First-principles data

r2SCAN run on V2NiRh (I4/mmm, #139) finished: field gradient Vzz (V) = 1.10 ×10²¹ V/m², field gradient's asymmetry (V) = 0.00, quadrupole coupling size (V) = 1.39 MHz, highest NQR line (V) = 0.297 MHz, field gradient Vzz (Ni) = 0.83 ×10²¹ V/m², field gradient's asymmetry (Ni) = 0.00
rev-vdW-DF2 run on Ti4MnSe8 (R-3m) (remark: doubtful: it includes the strain energy of another functional's geometry) finished: formation energy = -1.03 eV/atom
r2SCAN run on AgInW2O8 (C2/c, #15), at T = 300 K finished: lattice thermal conductivity within one 100 nm grain (a) = 2.6 W/(m K), lattice thermal conductivity within one 100 nm grain (b) = 1.8 W/(m K), lattice thermal conductivity within one 100 nm grain (c) = 4.2 W/(m K)
r2SCAN run on LaPt2Zn (Pmmn) finished: field gradient Vzz (La) = -8.68 ×10²¹ V/m², field gradient's asymmetry (La) = 0.68, quadrupole coupling size (La) = 43.2 MHz, highest NQR line (La) = 8.81 MHz, field gradient Vzz (Zn) = 5.91 ×10²¹ V/m², field gradient's asymmetry (Zn) = 0.39
r²SCAN+rVV10 with HSE06 band edges run on SrSe(100) grown on KInTe2(211) finished: valence offset (film less substrate) = -0.576 eV, conduction offset (film less substrate) = 0.754 eV
r2SCAN run on BiPdF6 (Fm-3m, #225) finished: electrons per atom (filled shells, F 2p) = 5.6, band centre from the Fermi level (filled shells, F 2p) = -4.20 eV
r2SCAN run on Y4GeN3 (P63/mmc) finished: states at the Fermi level = 0.14 per eV per atom
r2SCAN run on RuRh4In5 (P4/mmm, #123) finished: electrons per atom (filled shells, In 5p) = 2.0, band centre from the Fermi level (filled shells, In 5p) = -4.12 eV
r²SCAN+rVV10 run on Al2AsSe4 (P4/nnc, #126) finished: energy above hull = 40 meV/atom, cohesive energy = 3.76 eV/atom, density = 4.23 g/cm³
r2SCAN run on Ni2Cu13 (P-1, #2) finished: states at the Fermi level = 0.37 per eV per atom
r²SCAN+rVV10 and r²SCAN run on AgZnInSe3 (Cm) finished: mean electronic permittivity = 7.80
r²SCAN+rVV10 run on W2Re4B3 (Ima2), (110) surface finished: surface energy = 3.85 J/m2